First-principles data

Crystal & Functional & Remark & Calculated E$_{g}$(slab) [eV] \\
\hline
amorphous SiO$_{2}$/largely crystalline HfO$_{2}$ with a layer of Sn-Sc oxide containing 75% Sn and 25% Sc & r2SCAN with HSE06's opening & a learned potential made the glass & 3.867 \\
amorphous SiO2/largely crystalline HfO2 with an oxide layer of 50% B and 50% In & r2SCAN with HSE06's opening & a learned potential made the glass & 4.357 \\